P4/nmm TaMoN(001) on R3m MoS2(0001); r2SCAN+rVV10 (remark: this method failed a lab check: work of separation); work of separation 0.900 J/m²
S2 Sc2 Se1 [Immm, No. 71], Sc self-interstitial; r2SCAN with HSE06 band edges (remark: further charges may be stable); transition level above valence band (+3/+2) 1.59 eV; transition level below conduction band (+3/+2) 0.54 eV; transition level above valence band (+2/+1) 2.07 eV; transition level below conduction band (+2/+1) 0.06 eV
O7 Si2 Zn3 [C2221, No. 20]; r2SCAN; shear modulus 36 GPa; Young's modulus 96 GPa
Al1 Bi2 Ga5 In2 P6 [Pm, No. 6]; r2SCAN; volume 24.3 Å³/atom